DFT results

Cs3Ag3Bi2 [P-3m1, No. 164]
functional: r2SCAN+rVV10
net moment: 0.00 μB/formula unit